Simulation summary

Calculations on Zn_In in beta-indium sulphide (site 8e at 0 0.25 0.2) with r2SCAN with HSE06 band edges yield a zero phonon line (electron capture at charge 0) of 1.32 eV, a relaxation energy (electron capture at charge 0) of 0.76 eV, a mean phonon energy (electron capture at charge 0) of 25 meV, a lower bound on the Huang Rhys factor (electron capture at charge 0) of 29.9, a classical barrier to nonradiative capture (electron capture at charge 0) of 0.11 eV and an emission peak if radiative (electron capture at charge 0) of 0.56 eV.
With DFT-r2SCAN, we obtain for the (101) face of Sc2MgPd4Al in #123 (terminated by 2 Pd over MgAl) a work function of 4.21 eV.
With DFT-r2SCAN, we obtain for the (211) face of ZrTaOs in #74 a work function of 4.12 eV.
Calculations on antifluorite Mg2Si(110) on half-Heusler YNiSb(110) with r2SCAN+rVV10 yield a work of separation of 1.96 J/m², a shortest distance across of 2.31 Å and an interface dipole of 0.0455 eV.
With DFT-r2SCAN, we obtain for Ni2Pd5Au5 in #12 an electrons per atom (filled shells, Ni 3d) of 8.7, a band centre from the Fermi level (filled shells, Ni 3d) of -2.10 eV, an electrons per atom (filled shells, Pd 4d) of 9.4, a band centre from the Fermi level (filled shells, Pd 4d) of -2.31 eV, an electrons per atom (filled shells, Au 5d) of 9.7 and a band centre from the Fermi level (filled shells, Au 5d) of -4.29 eV.
With DFT-HSE06, we obtain for the (01-12) surface of Ti2Ru3As2 in R3m (ending in half a plane of Ru over 2 Ti, from the bulk band edges) a surface ionization energy of 3.79 eV.
Calculations on Mn5FeCo4 in #123 with PBEsol+SOC yield a net magnetic moment of 1.92 μB per atom.
With DFT-r2SCAN, we obtain for Mg4GeSi in R-3m an elastic constant (C11) of 124 GPa, an elastic constant (C12) of 23.2 GPa, an elastic constant (C13) of 24.1 GPa, an elastic constant (C33) of 123 GPa, an elastic constant (C44) of 51.0 GPa and an elastic constant (C14) of 1.2 GPa.
Calculations on Zr2S in #194 (+0.75% uniaxial strain along [0001]) with DFT-r2SCAN yield a lowest optical phonon at the zone centre (negative if imaginary) of 84.36 cm⁻¹.
Calculations on Pd5Zn3 in Pbam with DFT-r2SCAN yield an interband ε2 (0.5 eV) of 83, an interband ε2 (0.75 eV) of 53, an interband ε2 (1 eV) of 49, an interband ε2 (1.25 eV) of 46, an interband ε2 (1.5 eV) of 33 and an interband ε2 (2 eV) of 18.
Calculations on UW3O11 in #51 with r2SCAN+U yield a site moments (U) of 0.82 μB.
Calculations on ScAu4ZnAl2 in R-3m with DFT-r2SCAN yield a shear modulus of 29.2 GPa, a Young's modulus of 80.7 GPa, a Poisson ratio of 0.38, a density of 11.6 g/cm³, a hydrostatic bulk modulus of 107 GPa and a universal anisotropy index of 2.0.
Calculations on LiTl2AsBr6 in #148 with r2SCAN+rVV10 shifted to the HSE06 gap yield a refractive index at 589 nm (across c) of 2.48 and a refractive index at 589 nm (along c) of 2.47.
With DFT (LDA), we obtain for the (010) face of K2BC3N3 in #43 (10.0 Å film) a surface electron affinity of 1.61 eV.
Calculations on RaP2 in P21/c with r2SCAN+rVV10 yield a mean Bader charge (Ra) of 1.41 e and a mean Bader charge (P) of -0.71 e.
Calculations on Sr3Au3In8 in #12 with DFT-r2SCAN yield a states at the Fermi level per eV per atom of its element (Sr 4d) of 0.34, a states at the Fermi level per eV per atom of its element (Au 5d) of 0.078, a states at the Fermi level per eV per atom of its element (In 5s) of 0.060 and a states at the Fermi level per eV per atom of its element (In 5p) of 0.30.
Calculations on LuZn3N3 in P63/mmc with derived from AMSET without the carriers' screening of phonons (r2SCAN's bands fitted to HSE06's, with spin-orbit coupling), and from the phonons' Boltzmann equation (r2SCAN) yield a peak figure of merit with holes at 600 K for the lattice scaled from 300 K of 0.1157.
Calculations on Ti2V3Ni in #166 with PET-OMat-S (machine-learned potential) yield a lowest optical phonon at the zone centre (negative if imaginary) of 142.4 cm⁻¹.
With r2SCAN+rVV10 shifted to the HSE06 gap, we obtain for K3Al2P3 in #11 a theoretical onset above band gap of 0.06 eV, an onset of direct absorption at 10 per μm of 2.99 eV, a direct absorption at 589 nm of 0.00 per μm and an efficiency of an ideal solar cell 0.5 μm thick by direct absorption of 9.7 %.
With DFT-r2SCAN, we obtain for FeIr5 in #65 a volume of 13.9 Å³ per atom.
When Ga2O3 (β, C2/m) is measured, the defect level below the conduction band is 30 meV (for Si, shallow donor, temperature-dependent Hall effect) and the defect level below the conduction band is 31 meV (single crystal, for Si, donor, donor density 1.4e17 cm-3, EFG bulk, temperature-dependent Hall effect). Calculations on Si_Ga in alpha-gallia in #167 with DFT-HSE06 (remark: further charges may be stable) yield a transition level above valence band (+1/0) of 4.60 eV and a transition level below conduction band (+1/0) of 0.02 eV.
With r2SCAN+rVV10, we obtain for C10H10CoN12O2 in #14 a quadrupole coupling size (O) of 7.57 MHz and a highest NQR line (O) of 2.09 MHz.
With DFT-r2SCAN, we obtain for the (20-1) surface of MgAu4Al in C2/m (ending in half a plane of Au over Mg) a work function of 4.33 eV.
Calculations on Ca2CuZn2P3 in #194 with DFT-r2SCAN yield a highest polar longitudinal frequency of 335 cm-1.